crystal  space group  case  theory  remark  result
HfRh2Cu  P4/mmm  -  TPSS  -  E_f -0.7 eV per atom
o-HfO2  Pca2_1  H-Sr pair (H_i–Sr_Hf)  HSE06  shallow levels aren't counted  most negative stable charge state -3 e